Calculated properties

compound; functional; shortest distance across [Å]; interface dipole [eV]
P63/mmc LiNbO2(0001) on P4/nmm AgLaOS(001); r²SCAN+rVV10; 2.27; -1.91